Simulation summary

Formula & Symmetry & Theory & Result \\
\hline
CsRb2InBr2Cl2 & P2/m & vdW-DF-cx & unit cell volume (Z = 1) 310.2 Å³ \\
MnNi5Cu2 & I4/mmm & DFT-PBEsol & volume of the conventional unit cell 172.7 Å³; number of formula units Z 2 \\
Au2Ga2Se3Te & R3m & r2SCAN+D3(BJ) & unit cell volume (hexagonal axes, 24 atoms) 640.0 Å³ \\
YPd$_5$Si & P4/mmm, #123 & DFT-r2SCAN & unit cell volume (Z = 1) 114.2 Å³ \\